DFT results

Task: estimate the r²SCAN+rVV10 result for AgBiO2 (P21/m).
Answer: mean net atomic charge of Ag from Bader analysis 0.49 e, mean net atomic charge of Bi from Bader analysis 1.88 e and mean net atomic charge of O from Bader analysis -1.19 e

Q: What does GGA-PBEsol give for barium thioaluminate (BaAl<sub>2</sub>S<sub>4</sub>) (I422)?
A: The elastic modulus C<sub>33</sub> is 106.6 GPa, the elastic modulus C<sub>44</sub> is 21.16 GPa, the Poisson's ratio ν<sub>H</sub> in the Hill approximation is 0.257, the longitudinal wave velocity of the polycrystalline aggregate is 4.587 km/s, the transverse sound velocity v<sub>t</sub> of the polycrystalline aggregate is 2.622 km/s and the Θ<sub>D</sub> (elastic) is 297.4 K.

Q: What does r²SCAN give for the F interstitial (F<sub>i</sub>) in amorphous Si<sub>33.33</sub>O<sub>66.67</sub> (at.%) (site-averaged, E<sub>F</sub> at the VBM, chemical potential referenced to molecular F<sub>2</sub>) (remark: the same calculation in HSE06 failed its lab check; a learned potential made the glass)?
A: The formation energy in charge state 0 is -0.48 eV and the formation energy in charge state -1 is 1.29 eV.

Q: What does r²SCAN give for Ca2 O12 Sc6 Sr1 (P-3)?
A: The Pugh's ratio B/G is 1.85, the longitudinal elastic wave velocity (v<sub>l</sub>) is 8.15 km/s, the transverse speed of sound is 4.57 km/s, the average speed of sound is 5.09 km/s, the Debye temperature is 659 K and the κ<sub>L</sub>,min is 1.8 W/m·K.

Task: estimate the r²SCAN result for F2 Ge2 O3 (P-1).
Answer: specific heat c<sub>v</sub> at 298 K 0.546 kJ/(kg K)

Q: What does r²SCAN+rVV10 give for R-3m SrSn2As2(0001) on P63/mmc YSF(0001)?
A: The closest atomic contact across the interface is 2.98 Å and the interface dipole Δ is -0.50 eV.

Q: What does HSE give for Cs3 S10 Sc3 Ti2 (Cm)?
A: The theoretical band gap is 1.3 eV.

Task: estimate the SevenNet-0+D3(BJ) (machine-learned potential) result for Al2Se5 (C2/m) (-1% uniaxial strain along [010]).
Answer: ΔE vs. the undeformed cell 0.554 meV atom⁻¹ and uniaxial stress (+ tensile, − compressive) -0.716 GPa